Calculated properties

Task: estimate the r²SCAN result for Pd6AlSe2 (I4mm).
Answer: density of electronic states at εF 0.45 per eV per atom

Task: estimate the r²SCAN result for genthelvite (Zn4Be3Si3O12S).
Answer: powder SHG coefficient 0.17 pm/V, max. d_SHG (all polarizations parallel) 0.23 pm/V, refractive index n 1.751 and Miller's rule coefficient Δ 0.019 pm/V

Q: What does r²SCAN give for Y3MgN (Pm-3m)?
A: The 4d-projected electron count per Y site in the occupied bands is 2.0, the occupied Y 4d band centre relative to EF is -1.33 eV, the 2p-projected electron count per N site in the occupied bands is 4.2 and the occupied N 2p band centre relative to EF is -3.49 eV.

Task: estimate the r2SCAN+rVV10 result for C9H12ClCuN5O6 (P-1).
Answer: shortest Cu–O bond length 1.93 Å

Q: What does r²SCAN give for TiNbMo (Fmm2)?
A: The E_form is -0.02 eV/atom.

Q: What does r2SCAN+D3(BJ) give for Ca3Ta2O8 (R-3m)?
A: The mean electronic dielectric constant ε∞ is 3.405, the direction-averaged n(0) is 1.845 and the birefringence n∥ − n⊥ relative to the optic axis is 0.039.

Q: What does v2-sregTM give for ThCr2Si2-type HoFe2Si2?
A: The net magnetic moment μ is 0.99 μB/atom.

Q: What does r²SCAN give for La2AgGaS5 (Cmc2_1)?
A: The shortest Ga–S bond length is 2.27 Å, the shortest Ag–S bond length is 2.51 Å and the shortest La–S bond length is 2.82 Å.

Q: What does r²SCAN give for SrMgAl2Ge2 (P-3m1)?
A: The shortest Al–Ge bond length is 2.64 Å, the shortest Mg–Al bond length is 2.87 Å and the shortest Sr–Ge bond length is 3.32 Å.

Q: What does r2SCAN+rVV10 give for the (010) surface of Sr2YGaTe5 (Cmc21) (ending in YTe over Te, from the bulk band edges)?
A: The surface ionisation energy is 5.20 eV.

Task: estimate the PBEsol result for Ba3SiSe5 (I4/mcm) (remark: without LO-TO splitting).
Answer: ω_max(Γ) 435 cm^-1

Q: What does r²SCAN give for Ru5IrGa6 (Immm)?
A: The shortest Ru–Ga bond length is 2.59 Å and the shortest Ir–Ga bond length is 2.61 Å.

Task: estimate the r²SCAN result for VCrCoSi (F-43m).
Answer: density of electronic states at εF 0.026 per eV per atom

Q: What does r2SCAN with HSE06 band edges give for S vacancy in BiAl2S4 (P4/nnc)?
A: The zero-phonon transition energy for hole capture by the q = +1 defect is 2.11 eV, the Franck–Condon shift for hole capture at charge +1 is 1.02 eV, the ⟨ħω⟩ (h⁺ capture, initial q = +1) is 22 meV, the HR factor S, lower limit (h⁺ capture, charge state +1) is 45.9, the ΔEb (classical, nonradiative hole capture, q = +1) is 0.29 eV and the emission peak energy for radiative hole capture in charge state +1 is 1.09 eV.

Task: estimate the r²SCAN result for Sr3In(BO3)3 (R-3).
Answer: density-of-states mass of conduction electrons 0.60 m_e, effective density of states in the conduction band at 300 K 1.2e+19 cm^-3, energy difference between the first and second conduction bands 1.68 eV, valence-band hole effective mass 14 m_e, hole DOS mass mdh 23 m_e and effective valence band density of states (300 K) 2.8e+21 cm^-3

Q: What does r²SCAN give for GeTa3(PO4)6 (R3)?
A: The E_form is -2.55 eV/atom.